DFT results

r2SCAN predicts that NiGaCr4S8 (nickel gallium chromium sulfide) [F-43m] (300 K) has a lattice thermal conductivity of 15 W/(m K), an isotopically pure lattice thermal conductivity of 15 W/(m K), a lattice thermal conductivity in 100 nm grains of 7.2 W/(m K), a lattice thermal diffusivity of 7.2 mm²/s, an isochoric heat capacity of 2.10 MJ/(m³ K) and a heat capacity weighted anharmonic linewidth percent of frequency of 0.61.

r2SCAN gives LaN2P [C2/c] (600 K) a lattice thermal conductivity of 2.2 W/(m K), an isotopically pure lattice thermal conductivity of 2.2 W/(m K), a lattice thermal conductivity in 100 nm grains of 1.8 W/(m K), a lattice thermal diffusivity of 1.0 mm²/s, an isochoric heat capacity of 2.16 MJ/(m³ K) and a heat capacity weighted anharmonic linewidth percent of frequency of 6.3.

r2SCAN gives ZnGa2Se4 (zinc gallium selenide) [P-42m] (600 K) a lattice thermal conductivity (a) of 5.1 W/(m K), a lattice thermal conductivity (b) of 5.1 W/(m K) and a lattice thermal conductivity (c) of 3.8 W/(m K).

r2SCAN predicts that SrGa2O4 (strontium gallium oxide) [P21/c] (600 K) has a lattice thermal conductivity (a) of 1.1 W/(m K), a lattice thermal conductivity (b) of 1.1 W/(m K) and a lattice thermal conductivity (c) of 1.1 W/(m K).

r2SCAN predicts that Ba2O2Se2Sn [I4/mmm] (300 K) has a lattice thermal conductivity of 4.1 W/(m K), an isotopically pure lattice thermal conductivity of 4.1 W/(m K), a lattice thermal conductivity in 100 nm grains of 2.7 W/(m K), a lattice thermal diffusivity of 2.4 mm²/s, an isochoric heat capacity of 1.72 MJ/(m³ K) and a heat capacity weighted anharmonic linewidth percent of frequency of 5.1.

r²SCAN+U gives Gd5V2O12 (gadolinium vanadium oxide) [C2] (600 K) a lattice thermal conductivity (a) of 3.5 W/(m K), a lattice thermal conductivity (b) of 3.6 W/(m K) and a lattice thermal conductivity (c) of 3.1 W/(m K).

r2SCAN predicts that CuGeO3 [P21/c] (600 K) has a lattice thermal conductivity (a) of 5.2 W/(m K), a lattice thermal conductivity (b) of 5.4 W/(m K) and a lattice thermal conductivity (c) of 6.8 W/(m K).

r²SCAN+U predicts that LiFePO4 [Cmcm] (at 300 K) has a lattice thermal conductivity (a) of 6.5 W/(m K), a lattice thermal conductivity (b) of 6.7 W/(m K) and a lattice thermal conductivity (c) of 6.9 W/(m K).

r²SCAN+rVV10 gives orthorhombic GeS2 (600 K) a lattice thermal conductivity of 0.55 W/(m K), an isotopically pure lattice thermal conductivity of 0.55 W/(m K), a lattice thermal conductivity in 100 nm grains of 0.52 W/(m K), a lattice thermal diffusivity of 0.35 mm²/s, an isochoric heat capacity of 1.58 MJ/(m³ K) and a heat capacity weighted anharmonic linewidth percent of frequency of 6.4.

r²SCAN+rVV10 predicts that ordered In0.5Al0.5Sb [P-4m2] (600 K) has a lattice thermal conductivity (a) of 7.3 W/(m K), a lattice thermal conductivity (b) of 7.3 W/(m K) and a lattice thermal conductivity (c) of 5.8 W/(m K).

r²SCAN+U gives Ni3Cr2O8 (nickel chromium oxide) [C2221] (300 K) a lattice thermal conductivity (a) of 10 W/(m K), a lattice thermal conductivity (b) of 8.6 W/(m K) and a lattice thermal conductivity (c) of 12 W/(m K).

r2SCAN predicts that Ca2Ti3O8 (calcium titanium oxide) [C2/m] (300 K) has a lattice thermal conductivity of 3.1 W/(m K), an isotopically pure lattice thermal conductivity of 3.1 W/(m K), a lattice thermal conductivity in 100 nm grains of 2.5 W/(m K), a lattice thermal diffusivity of 1.2 mm²/s, an isochoric heat capacity of 2.54 MJ/(m³ K) and a heat capacity weighted anharmonic linewidth percent of frequency of 7.2.

r2SCAN predicts that BaO6RhSb [P312] (600 K) has a lattice thermal conductivity of 2.4 W/(m K), an isotopically pure lattice thermal conductivity of 2.4 W/(m K), a lattice thermal conductivity in 100 nm grains of 2.1 W/(m K), a lattice thermal diffusivity of 0.97 mm²/s, an isochoric heat capacity of 2.49 MJ/(m³ K) and a heat capacity weighted anharmonic linewidth percent of frequency of 3.8.

r2SCAN gives NiHf2S4 (nickel hafnium sulfide) [Cm] (300 K) a lattice thermal conductivity of 8.9 W/(m K), an isotopically pure lattice thermal conductivity of 9.0 W/(m K), a lattice thermal conductivity in 100 nm grains of 4.3 W/(m K), a lattice thermal diffusivity of 4.6 mm²/s, an isochoric heat capacity of 1.96 MJ/(m³ K) and a heat capacity weighted anharmonic linewidth percent of frequency of 1.8.

r2SCAN gives Ca2WN3 (calcium tungsten nitride) [P-1] (300 K) a lattice thermal conductivity (a) of 2.7 W/(m K), a lattice thermal conductivity (b) of 3.5 W/(m K) and a lattice thermal conductivity (c) of 3.0 W/(m K).

r²SCAN+U predicts that CuCrO2 [R-3m] (at 600 K) has a lattice thermal conductivity (a) of 24 W/(m K), a lattice thermal conductivity (b) of 24 W/(m K) and a lattice thermal conductivity (c) of 31 W/(m K).

r2SCAN gives O2Ti-II [Pbcn] (600 K) a lattice thermal conductivity (a) of 4.2 W/(m K), a lattice thermal conductivity (b) of 3.1 W/(m K) and a lattice thermal conductivity (c) of 5.0 W/(m K).

r2SCAN gives B-type Lu2O3 (600 K) a lattice thermal conductivity (a) of 2.4 W/(m K), a lattice thermal conductivity (b) of 3.1 W/(m K) and a lattice thermal conductivity (c) of 2.3 W/(m K).

r²SCAN+rVV10 predicts that TlErS2 (thallium erbium sulfide) [R-3m] (300 K) has a lattice thermal conductivity of 2.0 W/(m K), an isotopically pure lattice thermal conductivity of 2.0 W/(m K), a lattice thermal conductivity in 100 nm grains of 1.6 W/(m K), a lattice thermal diffusivity of 1.3 mm²/s, an isochoric heat capacity of 1.56 MJ/(m³ K) and a heat capacity weighted anharmonic linewidth percent of frequency of 3.9.

r2SCAN predicts that Sc3AlO6 (scandium aluminum oxide) [R-3] (600 K) has a lattice thermal conductivity of 8.2 W/(m K), an isotopically pure lattice thermal conductivity of 8.2 W/(m K), a lattice thermal conductivity in 100 nm grains of 6.2 W/(m K), a lattice thermal diffusivity of 2.4 mm²/s, an isochoric heat capacity of 3.45 MJ/(m³ K) and a heat capacity weighted anharmonic linewidth percent of frequency of 2.7.